Simulation summary

compound & symmetry & theory & calculated insulating-spin bandgap [eV] \\
\hline
AlNa₂F₆ & P2₁/c & DFT (r2SCAN) & 8.53 \\
CrO₂ & Pnma & r2SCAN+U & 3.45 \\